Ba₂Ir₃CuSn₄ in P-4m2 | DFT (r2SCAN) | ε_2 at 3 eV excluding the intraband (Drude) term 7.7 | ε_2 at 5 eV excluding the intraband (Drude) term 7.7